Calculated properties

(112)-oriented Cu3SbTe4 surface [I-42m] / r²SCAN+rVV10 / surface energy 0.4 J/m²
β-Ga2O3 [C2/m], complex formed by Be substituting for Ga and Ti substituting for Ga / DFT-r2SCAN (remark: the host may rearrange around Be_Ga–Ti_Ga(+2)) / pair binding energy ((Be_Ga-Ti_Ga) (q = +2) formed from Be_Ga (q = +1) + Ti_Ga (q = +1), positive if bound) -0.13 eV
PaOBrCl [R3m] / r²SCAN+rVV10 / cell volume per atom 23 Å^3/atom
Th3Ge2 [P4/mbm], (201) surface / DFT-r2SCAN / work function 3.3 eV
LiNbO3-type O3SnZn, Sn-on-Zn antisite defect, in the growth environment that most promotes this defect / r²SCAN with HSE06 band edges (remark: further charges may be stable) / formation energy with the Fermi level at midgap -2.18 eV
Si7Zr10 [P-31m] / DFT-r2SCAN / plasma energy 2.47 eV / RMS Fermi velocity 3.22 ×10⁵ m/s / product of resistivity and mean free path 27.6 ×10⁻¹⁶ Ω m² / smallest intraband plasma frequency 1.78 eV / largest principal plasma frequency 3.45 eV / resistivity–mean free path product along the best axis 15.3 ×10⁻¹⁶ Ω m²
MgPt8In2 [Immm] / DFT-r2SCAN / DOS at the Fermi level (SOC included) 0.68 per eV per atom
Hf3PdZn2 [P4mm] / DFT-r2SCAN / electron population outside the atomic regions per formula unit 0.30